First-principles data

Crystal & Space group & Functional & Unit cell volume (5 atoms) [Å³] \\
\hline
cubic perovskite BaSiO3 & Pm-3m & WC & 54.34 \\